LaIn3 intermetallic in Pm-3m, #221
functional: PET-OMAD-S (machine-learned potential)
cell volume: 103.9 Å³
number of atoms in the cell: 4